DFT results

Calculations on LaGa3Al (#107) with r2SCAN meta-GGA (remark: without LO-TO splitting) yield a highest zone-center phonon frequency of 326 cm⁻¹.
With r2SCAN+U, we obtain for GdMnO3 (Pnma) (at 600 K) a cubic forces at classical thermal displacements percent of harmonic of 21, a four phonon percent of heat carrying phonons scattering of 11 and a tunnelling percent of conductivity of 20.
Calculations on MgSnO3 (#11) (-3% (001) biaxial strain) with r2SCAN+D3(BJ) (remark: without LO-TO splitting) yield a highest zone-center phonon frequency of 793 cm⁻¹.
Calculations on an orthorhombic BaTiO3 (010)/orthorhombic Ca3GeO (121) stack with r2SCAN+rVV10 yield a work of separation of 1.13 J/m² and a shortest distance across of 2.11 Å.
Calculations on C22H34Al2N2 (#2) with r2SCAN+rVV10 yield an energy above hull of 208 meV/atom, a cohesive energy of 4.52 eV/atom and a density of 1.15 g/cm³.
With DFT (PBEsol), we obtain for Al5Y (#123) (remark: without LO-TO splitting) a highest zone-center phonon frequency of 331 cm⁻¹.
With r2SCAN meta-GGA, we obtain for Y6PdZn5 (#71) a bulk modulus of 70 GPa.
With PBEsol+DMFT at 600 K with a fixed double counting, we obtain for CoPd2Se2 (#72) (double counting: fixed, bands: pbesol, kelvin: 600) a magnetic ions' share of the states at the poorer edge of the gap by DMFT, taken as 0 if there is no gap or a wide band sets it of 0.00 %.
With r2SCAN+U shifted to the HSE06 gap, we obtain for Cr2RhWO8 (#65) a refractive index at long wavelengths of 3.12, an electronic permittivity of 9.76, a birefringence at long wavelengths of 1.453, a birefringence at 589 nm of 3.763 and an onset of direct absorption at 1 per μm of 1.22 eV.
With r2SCAN meta-GGA, we obtain for Mn2FePtNi8 (#8) ((100) biaxial strain, ε∥ = +1.6%, ε⊥ = 0) a density of states within about 0.4 eV of the Fermi level of 0.529 states/eV per atom, a spin polarisation near the Fermi level of -38.23 %, a largest spin moment on one atom of 3.754 μB, an energy relative to the unstrained cell of 8.262 meV/atom and a mean in-plane stress, positive in tension of 6.927 GPa.
With r2SCAN meta-GGA, we obtain for Ti4GaC2Bi (#187) a width of hyperbolic range of 0.00 eV and a mean interband ε2 from 800 to 2500 nm of 37.
Calculations on CrRh5As (P4/mmm) with r2SCAN meta-GGA yield a field gradient Vzz (Cr) of -1.56 ×10²¹ V/m², a field gradient's asymmetry (Cr) of 0.00, a quadrupole coupling size (Cr) of 5.65 MHz, a highest NQR line (Cr) of 2.82 MHz, a field gradient Vzz (As) of 3.31 ×10²¹ V/m² and a field gradient's asymmetry (As) of 0.00.
With r2SCAN+rVV10, we obtain for Cu(NH3)Cl (#199) an electron density of states mass of 0.54 m_e, an effective density of conduction states at 300 K of 9.9e+18 per cm³, a distance to the next conduction band of 0.93 eV, a hole mass of 1.5 m_e, a hole density of states mass of 1.4 m_e and an effective density of valence states at 300 K of 4.2e+19 per cm³.
Calculations on ZnCr3(SO4)6 (R3) with r2SCAN+U yield a shear modulus of 38.2 GPa, a Young's modulus of 94.3 GPa, a Poisson ratio of 0.24, a density of 3.12 g/cm³, a hydrostatic bulk modulus of 59.1 GPa and a universal anisotropy index of 0.33.
With r2SCAN meta-GGA, we obtain for LaYMg3 (#74) a resistivity times mean free path along worst axis of 41.8 ×10⁻¹⁶ Ω m² and a spin polarisation of current of 5 %.
Calculations on Ca2PdPt3Sb4 (P-4m2) with r2SCAN meta-GGA yield a reflectance (450 nm) of 37 %, a reflectance (550 nm) of 42 %, a reflectance (633 nm) of 56 % and a reflectance (650 nm) of 58 %.
Calculations on a (20-21)-oriented surface of Ti3Fe3GaGe2 (#189) with r2SCAN meta-GGA yield a surface energy of 2.0 J/m².
Calculations on SrY2S3 (P-3m1) with r2SCAN meta-GGA yield a formation energy of -2.4 eV per atom.
Calculations on ScMnRuSi2 (#119) with r2SCAN+SOC yield an orbital moments (spins along a, Ru) of 0.003 μB.
Calculations on Rh4Pt3Zn (#12) with r2SCAN meta-GGA yield an absorption of a small sphere in water (400 to 700 nm) of 9.9 μm²/μm³ and an absorption of a small sphere in water (700 to 1350 nm) of 1.9 μm²/μm³.
Calculations on MnPd2Pt5 (#139) with r2SCAN meta-GGA yield a colour CIELAB (L*) of 88, a colour CIELAB (a*) of -1, a colour CIELAB (b*) of 5 and a colour CIELAB (C*) of 5.
With r2SCAN+rVV10, we obtain for C8H23AgN2O5 (#2) a distance to the next valence band of 0.00 eV.
Calculations on the (10-10) surface of Y2Co3Ge (P63/mmc) (13.4 Å film) with HSE06 hybrid DFT yield a density of states within about 0.2 eV of the Fermi level of 0.289 states/eV per atom, a spin polarisation near the Fermi level of 33.56 % and a largest spin moment on one atom of 1.884 μB.
With r2SCAN meta-GGA, we obtain for La3O2N (Fddd) a mean Bader basin volume (La) of 20.6 Å³, a mean Bader basin volume (O) of 13.8 Å³ and a mean Bader basin volume (N) of 15.6 Å³.
With r2SCAN meta-GGA, we obtain for Ti4VZn (C2/m) a largest spin moment within a sphere of 2.14 μB.
Calculations on YNiGe2 (#71) with r2SCAN meta-GGA yield a permittivity at 633 nm (ε1) of 4.3 and a permittivity at 633 nm (ε2) of 19.
With r2SCAN+rVV10, we obtain for C18H11O7PRe2 (#2) a mean Bader charge (Re) of 1.15 e, a mean Bader charge (H) of 0.08 e, a mean Bader charge (C) of 0.19 e, a mean Bader charge (P) of 1.81 e and a mean Bader charge (O) of -1.20 e.
Calculations on a (110)-oriented surface of TaRhSn (#216) (terminated by TaRhSn over TaRhSn, from the bulk band edges) with r2SCAN meta-GGA yield a surface ionization energy of 5.0 eV.
With r2SCAN+rVV10, we obtain for Cs6BaI8 (R-3) an energy above hull of 47 meV/atom, a cohesive energy of 3.05 eV/atom, a density of 4.02 g/cm³ and a formation energy with spin-orbit coupling of -1.805 eV/atom.
Calculations on the Mössbauer hyperfine parameters of 119Sn in NbIrSn (#216) with r2SCAN meta-GGA yield an isomer shift against CaSnO3 or SnO2 (Sn) of 1.36 mm/s and a quadrupole splitting (Sn) of 0.00 mm/s.
With HSE06 hybrid DFT, we obtain for the F self-interstitial (F_i) in cubic KY3F10 a transition level above valence band (+1/0) of 0.60 eV, a transition level below conduction band (+1/0) of 8.56 eV, a transition level above valence band (0/-1) of 1.53 eV and a transition level below conduction band (0/-1) of 7.63 eV.
Calculations on AgTiF6 (#5) with r2SCAN+U yield a shear modulus of 6 GPa and a Young's modulus of 16 GPa.